DFT results

We ran r2SCAN meta-GGA on Ta$_6$Zn$_7$ (space group R$\bar{3}$m) and found that its elastic constant C$_{11}$ is 342 GPa, its elastic constant C$_{12}$ is 101 GPa, its elastic constant C$_{13}$ is 96.9 GPa, its elastic constant C$_{33}$ is 345 GPa, its elastic constant C$_{44}$ is 98.7 GPa and its elastic constant C$_{14}$ is -1.3 GPa. We ran r2SCAN meta-GGA on Cr$_2$Rh$_9$Ir (space group P4/mmm) and found that its elastic constant C$_{11}$ is 413 GPa, its elastic constant C$_{12}$ is 177 GPa, its elastic constant C$_{13}$ is 174 GPa, its elastic constant C$_{33}$ is 405 GPa, its elastic constant C$_{44}$ is 195 GPa and its elastic constant C$_{66}$ is 195 GPa.